Simulation summary

Calculations on the (11-20) surface of rhombohedral Bi (space group R-3m) (6.9 Å film) with r²SCAN+rVV10 (remark: doubtful: it includes the strain energy of another functional's geometry) yield a specific surface energy of 0.55 J/m^2. In the lab, Bi (phase not stated) shows a mean surface energy of 0.521 J/m² (512 K, in vacuum or argon). With DFT-PBEsol, we obtain for c-BN (biaxially strained by +2% in the (110) plane) a lowest optical-branch frequency at the BZ center (negative for an imaginary mode) of 971.0 cm^-1, an isotropic average of the lattice thermal conductivity tensor at 300 K of 696.4 W m-1 K-1 and a κ_l,avg (300 K, no isotope scattering) of 1476 W m-1 K-1. In experiments on unstrained BN (cubic, F-43m), the thermal conductivity is 6 W/(cm K) (polycrystal).